Simulation summary

PBEsol run on Ba4Ge3O10 (space group I4/mmm) finished: frequency of the lowest Γ-point optical mode (negative values denote imaginary frequencies) = 64.70 cm⁻¹
r²SCAN+U run on zinc manganese tantalum oxide Zn₂MnTa₂O₈ (space group C2/c, no. 15), (100) facet, top layer Zn, then O finished: on-site magnetic moment μ of the outermost Mn atoms = 4.24 μ_B